Computed values

Hf2Fe3Co (R-3m)
functional: r2SCAN
Fermi-level DOS projected onto Hf 5d orbitals (per eV per Hf atom): 0.48
Fermi-level DOS projected onto Fe 3d orbitals (per eV per Fe atom): 0.44
Fermi-level DOS projected onto Co 3d orbitals (per eV per Co atom): 0.45

ScNi2Si2 (P4/nmm)
functional: r2SCAN
Fermi-level DOS projected onto Sc 3d orbitals (per eV per Sc atom): 0.68
Fermi-level DOS projected onto Ni 3d orbitals (per eV per Ni atom): 0.52
Fermi-level DOS projected onto Si 3p orbitals (per eV per Si atom): 0.29

Dy4CrGa12 (Im-3m)
functional: r2SCAN
Fermi-level DOS projected onto Dy 5d orbitals (per eV per Dy atom): 0.37
Fermi-level DOS projected onto Cr 3d orbitals (per eV per Cr atom): 0.64
Fermi-level DOS projected onto Ga 4s orbitals (per eV per Ga atom): 0.045
Fermi-level DOS projected onto Ga 4p orbitals (per eV per Ga atom): 0.20

La4Sb2AsN2 (C2/m)
functional: r2SCAN+rVV10
Fermi-level DOS projected onto N 2p orbitals (per eV per N atom): 0.21

Hf3TiZn2 (P4/mmm)
functional: r2SCAN
Fermi-level DOS projected onto Hf 5d orbitals (per eV per Hf atom): 0.74
Fermi-level DOS projected onto Ti 3d orbitals (per eV per Ti atom): 0.81
Fermi-level DOS projected onto Zn 3d orbitals (per eV per Zn atom): 0.013

La2MgGa6 (P-3m1)
functional: r2SCAN
Fermi-level DOS projected onto La 5d orbitals (per eV per La atom): 0.36
Fermi-level DOS projected onto La 4f orbitals (per eV per La atom): 0.093
Fermi-level DOS projected onto Ga 4s orbitals (per eV per Ga atom): 0.056
Fermi-level DOS projected onto Ga 4p orbitals (per eV per Ga atom): 0.22

Ti5Ru6Sb (Immm)
functional: r2SCAN
Fermi-level DOS projected onto Ti 3d orbitals (per eV per Ti atom): 0.39
Fermi-level DOS projected onto Ru 4d orbitals (per eV per Ru atom): 0.13
Fermi-level DOS projected onto Sb 5s orbitals (per eV per Sb atom): 0.005
Fermi-level DOS projected onto Sb 5p orbitals (per eV per Sb atom): 0.009

Sr2Ir3PdSb4 (P-4m2)
functional: r2SCAN
Fermi-level DOS projected onto Sr 4d orbitals (per eV per Sr atom): 0.35
Fermi-level DOS projected onto Ir 5d orbitals (per eV per Ir atom): 0.62
Fermi-level DOS projected onto Pd 4d orbitals (per eV per Pd atom): 0.32
Fermi-level DOS projected onto Sb 5s orbitals (per eV per Sb atom): 0.028
Fermi-level DOS projected onto Sb 5p orbitals (per eV per Sb atom): 0.37

TiPd6Te (P4/mmm)
functional: r2SCAN
Fermi-level DOS projected onto Ti 3d orbitals (per eV per Ti atom): 0.92
Fermi-level DOS projected onto Pd 4d orbitals (per eV per Pd atom): 0.37
Fermi-level DOS projected onto Te 5s orbitals (per eV per Te atom): 0.029
Fermi-level DOS projected onto Te 5p orbitals (per eV per Te atom): 1.07

Hf3NbFe8 (R3m)
functional: r2SCAN
Fermi-level DOS projected onto Hf 5d orbitals (per eV per Hf atom): 0.43
Fermi-level DOS projected onto Nb 4d orbitals (per eV per Nb atom): 0.92
Fermi-level DOS projected onto Fe 3d orbitals (per eV per Fe atom): 0.43

V5Ru6Pt (Immm)
functional: r2SCAN
Fermi-level DOS projected onto V 3d orbitals (per eV per V atom): 0.89
Fermi-level DOS projected onto Ru 4d orbitals (per eV per Ru atom): 0.55
Fermi-level DOS projected onto Pt 5d orbitals (per eV per Pt atom): 0.54

Ga13Al3 (P1)
functional: r2SCAN
Fermi-level DOS projected onto Ga 4s orbitals (per eV per Ga atom): 0.092
Fermi-level DOS projected onto Ga 4p orbitals (per eV per Ga atom): 0.23
Fermi-level DOS projected onto Al 3p orbitals (per eV per Al atom): 0.19

Y6Cu5Ga (Cmmm)
functional: r2SCAN
Fermi-level DOS projected onto Y 4d orbitals (per eV per Y atom): 0.65
Fermi-level DOS projected onto Cu 3d orbitals (per eV per Cu atom): 0.080
Fermi-level DOS projected onto Ga 4s orbitals (per eV per Ga atom): 0.018
Fermi-level DOS projected onto Ga 4p orbitals (per eV per Ga atom): 0.51

ScIn2 (Pnma)
functional: r2SCAN
Fermi-level DOS projected onto Sc 3d orbitals (per eV per Sc atom): 1.24
Fermi-level DOS projected onto In 5s orbitals (per eV per In atom): 0.043
Fermi-level DOS projected onto In 5p orbitals (per eV per In atom): 0.34

CaLa4Te5 (I4/m)
functional: r2SCAN+rVV10
Fermi-level DOS projected onto Ca 3d orbitals (per eV per Ca atom): 0.27
Fermi-level DOS projected onto La 5d orbitals (per eV per La atom): 0.93
Fermi-level DOS projected onto La 4f orbitals (per eV per La atom): 0.21
Fermi-level DOS projected onto Te 5s orbitals (per eV per Te atom): 0.003
Fermi-level DOS projected onto Te 5p orbitals (per eV per Te atom): 0.064

TaAuAl (P4/nmm)
functional: r2SCAN
Fermi-level DOS projected onto Ta 5d orbitals (per eV per Ta atom): 0.66
Fermi-level DOS projected onto Au 5d orbitals (per eV per Au atom): 0.10
Fermi-level DOS projected onto Al 3p orbitals (per eV per Al atom): 0.33

PuBi2 (Cmcm)
functional: r2SCAN+rVV10
Fermi-level DOS projected onto Pu 6d orbitals (per eV per Pu atom): 0.28
Fermi-level DOS projected onto Pu 5f orbitals (per eV per Pu atom): 1.74
Fermi-level DOS projected onto Bi 6s orbitals (per eV per Bi atom): 0.027
Fermi-level DOS projected onto Bi 6p orbitals (per eV per Bi atom): 0.26

SrNb3Se6 (P63/mcm)
functional: r2SCAN+rVV10
Fermi-level DOS projected onto Sr 4d orbitals (per eV per Sr atom): 0.11
Fermi-level DOS projected onto Nb 4d orbitals (per eV per Nb atom): 1.11
Fermi-level DOS projected onto Se 4p orbitals (per eV per Se atom): 0.10

Mn2CrSe6 (C2/m)
functional: r2SCAN+rVV10
Fermi-level DOS projected onto Mn 3d orbitals (per eV per Mn atom): 0.054
Fermi-level DOS projected onto Cr 3d orbitals (per eV per Cr atom): 0.29
Fermi-level DOS projected onto Se 4p orbitals (per eV per Se atom): 0.32

SrScBi (I4/mmm)
functional: r2SCAN+rVV10
Fermi-level DOS projected onto Sr 4d orbitals (per eV per Sr atom): 0.54
Fermi-level DOS projected onto Sc 3d orbitals (per eV per Sc atom): 1.20
Fermi-level DOS projected onto Bi 6s orbitals (per eV per Bi atom): 0.008
Fermi-level DOS projected onto Bi 6p orbitals (per eV per Bi atom): 0.061

Tm2Fe12P7 (P-6)
functional: r2SCAN
Fermi-level DOS projected onto Tm 5d orbitals (per eV per Tm atom): 0.27
Fermi-level DOS projected onto Fe 3d orbitals (per eV per Fe atom): 0.76
Fermi-level DOS projected onto P 3p orbitals (per eV per P atom): 0.10

MnCu2Zn8 (P-1)
functional: r2SCAN
Fermi-level DOS projected onto Mn 3d orbitals (per eV per Mn atom): 0.71
Fermi-level DOS projected onto Cu 3d orbitals (per eV per Cu atom): 0.069
Fermi-level DOS projected onto Zn 3d orbitals (per eV per Zn atom): 0.008

Mg2Pt5GaB2 (P4/mbm)
functional: r2SCAN
Fermi-level DOS projected onto Pt 5d orbitals (per eV per Pt atom): 0.29
Fermi-level DOS projected onto Ga 4s orbitals (per eV per Ga atom): 0.062
Fermi-level DOS projected onto Ga 4p orbitals (per eV per Ga atom): 0.30
Fermi-level DOS projected onto B 2p orbitals (per eV per B atom): 0.30

Co3Sn2Se2 (R-3m)
functional: r2SCAN
Fermi-level DOS projected onto Co 3d orbitals (per eV per Co atom): 0.48
Fermi-level DOS projected onto Sn 5s orbitals (per eV per Sn atom): 0.066
Fermi-level DOS projected onto Sn 5p orbitals (per eV per Sn atom): 0.084
Fermi-level DOS projected onto Se 4p orbitals (per eV per Se atom): 0.17

PbCr3(BO3)4 (R32)
functional: r2SCAN+U
Fermi-level DOS projected onto Pb 6s orbitals (per eV per Pb atom): 0.021
Fermi-level DOS projected onto Pb 6p orbitals (per eV per Pb atom): 0.003
Fermi-level DOS projected onto Cr 3d orbitals (per eV per Cr atom): 0.13
Fermi-level DOS projected onto B 2p orbitals (per eV per B atom): 0.002
Fermi-level DOS projected onto O 2p orbitals (per eV per O atom): 0.034

MoNiIr2 (I4/mmm)
functional: r2SCAN
Fermi-level DOS projected onto Mo 4d orbitals (per eV per Mo atom): 0.50
Fermi-level DOS projected onto Ni 3d orbitals (per eV per Ni atom): 1.15
Fermi-level DOS projected onto Ir 5d orbitals (per eV per Ir atom): 0.76

BaCoIn6 (P4/mmm)
functional: r2SCAN
Fermi-level DOS projected onto Ba 5d orbitals (per eV per Ba atom): 0.31
Fermi-level DOS projected onto Co 3d orbitals (per eV per Co atom): 0.30
Fermi-level DOS projected onto In 5s orbitals (per eV per In atom): 0.039
Fermi-level DOS projected onto In 5p orbitals (per eV per In atom): 0.21

K3PaPu2S6 (C2/m)
functional: r2SCAN+rVV10
Fermi-level DOS projected onto Pa 6d orbitals (per eV per Pa atom): 0.30
Fermi-level DOS projected onto Pa 5f orbitals (per eV per Pa atom): 0.73
Fermi-level DOS projected onto Pu 6d orbitals (per eV per Pu atom): 0.18
Fermi-level DOS projected onto Pu 5f orbitals (per eV per Pu atom): 2.83
Fermi-level DOS projected onto S 3p orbitals (per eV per S atom): 0.024

YScB4 (Immm)
functional: r2SCAN
Fermi-level DOS projected onto Y 4d orbitals (per eV per Y atom): 0.50
Fermi-level DOS projected onto Sc 3d orbitals (per eV per Sc atom): 0.65
Fermi-level DOS projected onto B 2p orbitals (per eV per B atom): 0.13

Y4Co3Zn (Pmm2)
functional: r2SCAN
Fermi-level DOS projected onto Y 4d orbitals (per eV per Y atom): 0.58
Fermi-level DOS projected onto Co 3d orbitals (per eV per Co atom): 0.44
Fermi-level DOS projected onto Zn 3d orbitals (per eV per Zn atom): 0.012

YPt6Cu (P4/mmm)
functional: r2SCAN
Fermi-level DOS projected onto Y 4d orbitals (per eV per Y atom): 0.44
Fermi-level DOS projected onto Pt 5d orbitals (per eV per Pt atom): 1.00
Fermi-level DOS projected onto Cu 3d orbitals (per eV per Cu atom): 0.37

BaCa2Au2 (I4/mmm)
functional: r2SCAN
Fermi-level DOS projected onto Ba 5d orbitals (per eV per Ba atom): 0.74
Fermi-level DOS projected onto Ca 3d orbitals (per eV per Ca atom): 0.43
Fermi-level DOS projected onto Au 5d orbitals (per eV per Au atom): 0.045